We ran r2SCAN on the 121Sb Mössbauer spectrum of Hf2 Sb3 Sc3 (P63/mcm) and found that its chemical isomer shift of antimony with respect to InSb is 2.00 mm/s, its Mössbauer quadrupole coupling of antimony is -2.27 mm/s, its Vzz(Sb) is 5.18 ×10²¹ V/m² and its antimony electric field gradient (EFG) asymmetry parameter is 0.10.

When Br4 Cd1 Na2 (Cmmm) is calculated with r2SCAN+rVV10, the volume is 28.2 Å³/atom.

We ran r2SCAN+rVV10 on Br5 Ga2 La1 (C2/c) and found that its Vzz(La) is 7.01 ×10²¹ V/m², its lanthanum electric field gradient (EFG) asymmetry parameter is 0.57, its size of the La NMR quadrupolar coupling CQ is 34.9 MHz, its maximum lanthanum nuclear quadrupole resonance (NQR) frequency is 7.22 MHz, its Vzz(Ga) is -1.99 ×10²¹ V/m² and its gallium electric field gradient (EFG) asymmetry parameter is 0.48.

We ran r2SCAN on Yb3GeO (Pnma) and found that its Yb 5d partial density of states at the Fermi level per eV per Yb atom is 0.060, its Yb 4f partial density of states at the Fermi level per eV per Yb atom is 0.40, its Ge 4s partial density of states at the Fermi level per eV per Ge atom is 0.002, its Ge 4p partial density of states at the Fermi level per eV per Ge atom is 0.037 and its O 2p partial density of states at the Fermi level per eV per O atom is 0.014.

We ran r2SCAN+rVV10 with HSE06 band edges on tetragonal GeO2 (110) deposited on hexagonal AgCoO2 (10-10) and found that its band offset VBM(GeO2) − VBM(AgCoO2) is -2.41 eV and its band offset CBM(GeO2) − CBM(AgCoO2) is -1.45 eV.

We ran HSE06 on CaGd2Po4 (P2/m) and found that its calculated minimum direct energy gap is 0.95 eV.

When CB electrons in Al2 O3 (C2/m) is calculated with HSE06 with spin–orbit coupling, the thermoelectric power (TEP) at 900 K with doping of 1e+18 per cubic centimetre is -526 uV/K, the thermoelectric power (TEP) at 900 K with doping of 1e+19 per cubic centimetre is -330 uV/K and the thermoelectric power (TEP) at 900 K with doping of 1e+20 per cubic centimetre is -149 uV/K.

When Al3 Si2 Tm2 (C2/m) is calculated with r2SCAN, the G is 73.8 GPa, the elastic modulus (E) is 177 GPa, the Poisson's ratio is 0.20, the density is 6.15 g/cm3, the bulk modulus is 96.9 GPa and the A^U is 0.20.

We ran r2SCAN+rVV10 with HSE06 band edges on F-43m CdS(110) on P42/mnm GeO2(110) and found that its band offset VBM(CdS) − VBM(GeO2) is 2.30 eV and its band offset CBM(CdS) − CBM(GeO2) is 0.663 eV.

When the interface between CoSi2 and Si (001), with Ir segregation is calculated with r2SCAN with HSE06 band edges (remark: this method failed its lab check), the electron Schottky barrier is 0.68 eV and the hole Schottky barrier is 0.44 eV.

When Br1 Cd1 F1 (P21/m) is calculated with HSE06, the calculated band gap is 3.77 eV.

When Ba2 La1 O6 Ta1 (P21/c) is calculated with r2SCAN, the splitting of the top two valence bands is 0.00 eV.

We ran r2SCAN on Cu1 Ga1 Mn1 Zn1 (Pmmm) and found that its real part of the dielectric function at 633 nm is -4.1 and its ε″(633 nm) is 25.

We ran HSE06 with spin–orbit coupling on Au1 Ga5 Te8 (C2) and found that its 300 K undoped thermopower along the axis of third-highest σ is -363 uV/K, its 600 K undoped thermopower along the axis of third-highest σ is -216 uV/K and its 900 K undoped thermopower along the axis of third-highest σ is -160 uV/K.

We ran r2SCAN on Bi1 Ca1 O6 Rh1 (P-31c) and found that its bare plasma frequency ωpl is 1.08 eV, its Fermi velocity vF (rms) is 1.75 ×10⁵ m/s, its ρλ is 81.8 ×10⁻¹⁶ Ω m², its ωp,min is 0.05 eV, its maximum plasma energy ħω_p is 1.32 eV and its product of bulk resistivity and mean free path (ρ0λ) along the optimal axis is 54.6 ×10⁻¹⁶ Ω m².

We ran r2SCAN on N3 Sc4 (C2/m) (spin-orbit: if heavy) and found that its minimum over directions of the phonon-limited resistivity ρ at 300 K (r2SCAN, with SOC correction if any) is 14.06 μΩ cm, its maximum-to-minimum directional resistivity ratio from r2SCAN with any spin-orbit coupling correction is 2.26, its Ziman resistivity ρe-ph at T = 77 K is 0.76 μΩ cm, its temperature coefficient of the phonon-limited resistivity at 300 K (r2SCAN, with any spin-orbit correction) is 0.494 % per K, its τ_Drude (300 K, r2SCAN, SOC-corrected where applicable) is 22.5 fs and its ωp (r2SCAN + SOC correction, if any) is 3.31 eV.

We ran HSE06 on Na2 O13 Ti6 (C2/m) and found that its calculated minimum direct energy gap is 4.67 eV. As measured, it has a band gap of 3.5 eV (powder).

When Pm-3m YAg(110) on Cm InGa3N4(010) [wurtzite (11-20)] is calculated with r2SCAN+rVV10 (remark: this method failed a lab check: work of separation), the ideal work of separation (W_sep) is 2.45 J/m2.

When the (100) surface of Ga1 Zr2 (I4/mcm) (Zr termination above Ga) is calculated with r2SCAN, the outward relaxation of surface Zr atoms relative to the slab center is -0.27 angstrom.

When amorphous Zn53Al24In23 oxide is calculated with r2SCAN+rVV10 (remark: a learned potential made the glass), the average Born dynamical charge of aluminum is 2.72 e, the average Born dynamical charge of indium is 3.14 e, the average Born dynamical charge of oxygen is -2.01 e and the average Born dynamical charge of zinc is 2.08 e.

We ran r2SCAN+rVV10 with HSE06 band edges on monolayer GaSe on a ZrSiSe electrode (remark: this method failed a lab check: a barrier's change between two contacts, against spectra) and found that its electron Schottky barrier is 1.599 eV and its hole Schottky barrier is 1.389 eV.

When HfPt3B (Pm-3m) (on the lattice of HfRh3B) is calculated with r2SCAN, the avg. NN distance rNN is 2.218 angstrom and the mean distance d_avg of the 2 nearest atoms from the Pt site is 2.048 angstrom.

When Al2 Ba1 Ga1 Si1 (I4mm) is calculated with r2SCAN+SOC, the calculated band gap is 0.00 eV.

We ran r2SCAN+rVV10 on Bi2 In3 Mg1 (I41/amd) and found that its NN In–Bi separation is 3.09 angstrom, its NN Mg–Bi separation is 3.09 angstrom and its first-neighbor distance r(In–In) is 3.16 angstrom.

We ran r2SCAN+rVV10 on Bi2 Ca1 In6 (C2/m) and found that its real part of the dielectric function at 633 nm is -19 and its ε″(633 nm) is 27.

We ran PBEsol on Ru5 Sc4 W1 (P4/mmm) and found that its C33 is 292.1 GPa, its C44 is 68.76 GPa, its Poisson's ratio from the Hill-averaged bulk and shear moduli is 0.308, its longitudinal wave velocity of the polycrystalline aggregate is 5.500 km/s, its isotropic aggregate VS is 2.897 km/s and its θD from the mean sound velocity is 385.9 K.

When Co1 Ni3 P4 Y2 (P-4m2) is calculated with r2SCAN, the G is 77.4 GPa, the elastic modulus (E) is 199 GPa, the Poisson's ratio is 0.28, the density is 6.30 g/cm3, the bulk modulus is 152 GPa and the A^U is 0.15.

When Be1 Te2 Zn1 (Pmc21) (at 600 K) is calculated with r2SCAN+rVV10, the third-order force as a percentage of the second-order force for classical thermal displacements is 27, the percentage contribution of four-phonon processes to the scattering of heat-carrying phonons is 18 and the percentage of lattice thermal conductivity from wave-like tunnelling is 1.

When Hf1 Sn1 Zr1 (P4/nmm) is calculated with HSEsol, the calculated band gap is 0.00 eV.

When Au1 Ge1 La3 Se7 (P63) (at 300 K) is calculated with r2SCAN+rVV10, the a-axis κph within one 100 nm crystallite is 0.85 W/(m·K), the lattice thermal conductivity κL of an individual 100 nm crystallite along the b axis is 0.85 W/(m·K) and the lattice thermal conductivity along the c axis within a single 100 nm grain is 1.4 W/(m·K).

We ran GW (G0W0 from r2SCAN) on Ge2 O5 Sr1 (C2/c) and found that its calculated minimum direct energy gap is 5.21 eV, its quasiparticle renormalization factor Z at the VBM is 0.78, its Z_CBM is 0.84, its calculated band gap in the presence of spin-orbit coupling is 5.17 eV and its calculated smallest direct gap including spin–orbit coupling (SOC) is 5.22 eV.

When Cu3 In3 O8 (P21/c) is calculated with r2SCAN, the B0 is 147 GPa.